According to r2SCAN, YAg4SnSb2Te8 (C2/m, monoclinic) has a shear modulus G of 20 GPa and a Young's modulus E of 54 GPa. At the r2SCAN shifted to the HSE06 gap level, AgAsOF4 (P21/c, monoclinic) shows a n (λ = 589 nm, E at 36° to a) of 1.61, a refractive index for 589 nm light polarised parallel to the b-axis of 1.63 and a n (λ = 589 nm, E at 24° to c) of 1.63.